DFT results

- La2Ag4Ga3Al [P-4m2]: r2SCAN absorption of a small sphere in water (400 to 700 nm) 24 μm²/μm³, absorption of a small sphere in water (700 to 1350 nm) 6.2 μm²/μm³
- BaBi [C2/m]: r2SCAN+rVV10 field gradient Vzz (Ba) 6.03 ×10²¹ V/m², field gradient's asymmetry (Ba) 0.17, quadrupole coupling size (Ba) 34.4 MHz, highest NQR line (Ba) 17.3 MHz, field gradient Vzz (Bi) 100 ×10²¹ V/m², field gradient's asymmetry (Bi) 0.04
- MoPt [P4/mmm]: MACE-MPA-0 (machine-learned potential) lowest optical phonon at the zone centre (negative if imaginary) 117.2 cm⁻¹
- CaAgScF6 [P4_2nm]: r2SCAN static dielectric constant 7.2
- C32H20Cl4Cu2N2O8 [C2/m]: r2SCAN+rVV10 shifted to the HSE06 gap refractive index at 589 nm (at 23° from c) 1.64, refractive index at 589 nm (at 56° from a) 1.73, refractive index at 589 nm (along b) 1.74
- LiLa4CoO8 [Cmmm]: r2SCAN+U mean spins with what they induce (Co) 2 μB
- POFCl2 [P2_1/c]: MN12-SX calculated smallest direct gap 7.192 eV
- (H3O)2HfF6 [P-3m1]: r2SCAN with spin–orbit coupling valence spin splitting 0.00 meV, valence spin splitting coefficient α 0.00 eV Å, conduction spin splitting 0.00 meV, conduction spin splitting coefficient α 0.00 eV Å
- BaMnGaF7 [C2/c]: HSE06 electronic permittivity 2.31, refractive index 1.52, birefringence 0.007, reflectance below the gap 0.042, electronic polarisability 9.65 Å³ per formula unit
- Rb4RuO4 [I4/m]: r2SCAN Curie Weiss temperature -21 K
- orthorhombic perovskite BaPbO3: r2SCAN energy above hull 0.0 meV/atom, cohesive energy 4.59 eV/atom, density 8.26 g/cm³, formation energy with spin-orbit coupling -1.864 eV/atom; vs experiment: BaPbO3 (perovskite type): density 8.352 g/cm³ (X-ray cell volume)
- CaAgP [Pnma], at a temperature of 600 K: r2SCAN lattice thermal conductivity 0.89 W/(m K), isotopically pure lattice thermal conductivity 0.89 W/(m K), lattice thermal conductivity in 100 nm grains 0.78 W/(m K), lattice thermal diffusivity 0.43 mm²/s, isochoric heat capacity 2.04 MJ/(m³ K), heat capacity weighted anharmonic linewidth percent of frequency 7.2